DFT results

| crystal | space group | method | result |
|---|---|---|---|
| MgV6O15 | Cm | r2SCAN+U | energy above hull 51 meV/atom; states at Fermi level 0.05 per eV per atom; unenhanced Sommerfeld coefficient 2.4 mJ/(mol K²); density 3.67 g/cm³ |
| Bi2AlY5 | #62 | r2SCAN+rVV10 | energy above hull 1 meV/atom; cohesive energy 4.55 eV/atom; states at Fermi level 0.47 per eV per atom; unenhanced Sommerfeld coefficient 8.96 mJ/(mol K²); density 6.44 g/cm³; formation energy with spin-orbit coupling -0.710 eV/atom |
| AlY5Si5 | #63 | DFT-r2SCAN | energy above hull 5 meV/atom; cohesive energy 5.16 eV/atom; states at Fermi level 0.48 per eV per atom; unenhanced Sommerfeld coefficient 12.3 mJ/(mol K²); density 4.37 g/cm³ |
| Ba2Pd6AsP | R-3m | DFT-r2SCAN | energy above hull 28 meV/atom; cohesive energy 4.27 eV/atom; states at Fermi level 0.50 per eV per atom; unenhanced Sommerfeld coefficient 11.8 mJ/(mol K²); density 8.06 g/cm³ |
| Ra2YbWO6 | Fm-3m | r2SCAN+U | energy above hull 6 meV/atom; states at Fermi level 0.40 per eV per atom; unenhanced Sommerfeld coefficient 9.5 mJ/(mol K²); density 9.86 g/cm³ |
| ordered In0.4Ga0.4Al0.2 | #127 | DFT-r2SCAN | energy above hull 131 meV/atom; cohesive energy 2.68 eV/atom; states at Fermi level 0.41 per eV per atom; unenhanced Sommerfeld coefficient 0.98 mJ/(mol K²); density 6.11 g/cm³ |
| Fe13La3B2 | #191 | DFT-r2SCAN | energy above hull 110 meV/atom; cohesive energy 4.69 eV/atom; states at Fermi level 0.61 per eV per atom; unenhanced Sommerfeld coefficient 26.1 mJ/(mol K²); density 7.37 g/cm³ |
| GaIr2Sc3 | #123 | DFT-r2SCAN | energy above hull 6 meV/atom; cohesive energy 5.83 eV/atom; states at Fermi level 0.39 per eV per atom; unenhanced Sommerfeld coefficient 5.52 mJ/(mol K²); density 9.46 g/cm³; formation energy with spin-orbit coupling -0.956 eV/atom |
| CoSc2La | #12 | DFT-r2SCAN | energy above hull 106 meV/atom; cohesive energy 4.22 eV/atom; states at Fermi level 0.93 per eV per atom; unenhanced Sommerfeld coefficient 8.76 mJ/(mol K²); density 4.96 g/cm³ |
| Sr3GaAlSn2 | Imm2 | DFT-r2SCAN | energy above hull 0.0 meV/atom; cohesive energy 3.29 eV/atom; states at Fermi level 0.28 per eV per atom; unenhanced Sommerfeld coefficient 4.55 mJ/(mol K²); density 4.51 g/cm³; formation energy with spin-orbit coupling -0.672 eV/atom |
| Au2Pd3Mn3 | #47 | DFT-r2SCAN | energy above hull 21 meV/atom; cohesive energy 4.03 eV/atom; states at Fermi level 0.21 per eV per atom; unenhanced Sommerfeld coefficient 3.92 mJ/(mol K²); density 11.77 g/cm³; formation energy with spin-orbit coupling -0.440 eV/atom |
| La2MgSnN | P4/mmm | DFT-r2SCAN | energy above hull 54 meV/atom; cohesive energy 4.51 eV/atom; states at Fermi level 0.48 per eV per atom; unenhanced Sommerfeld coefficient 5.60 mJ/(mol K²); density 6.06 g/cm³; formation energy with spin-orbit coupling -0.984 eV/atom |
| Au5Pd2Ca4 | #10 | DFT-r2SCAN | energy above hull 38 meV/atom; cohesive energy 3.80 eV/atom; states at Fermi level 0.29 per eV per atom; unenhanced Sommerfeld coefficient 7.5 mJ/(mol K²); density 9.26 g/cm³; formation energy with spin-orbit coupling -0.739 eV/atom |
| Au6Ag6Ba | #71 | DFT-r2SCAN | energy above hull 28 meV/atom; cohesive energy 3.28 eV/atom; states at Fermi level 0.25 per eV per atom; unenhanced Sommerfeld coefficient 7.8 mJ/(mol K²); density 12.69 g/cm³; formation energy with spin-orbit coupling -0.226 eV/atom |
| Ni6AgS8 | #148 | DFT-r2SCAN | energy above hull 89 meV/atom; cohesive energy 3.99 eV/atom; states at Fermi level 0.30 per eV per atom; unenhanced Sommerfeld coefficient 10.5 mJ/(mol K²); density 4.89 g/cm³ |
| Al4RuSc2Ge2 | #139 | DFT-r2SCAN | energy above hull 18 meV/atom; cohesive energy 4.72 eV/atom; states at Fermi level 0.41 per eV per atom; unenhanced Sommerfeld coefficient 8.73 mJ/(mol K²); density 4.63 g/cm³ |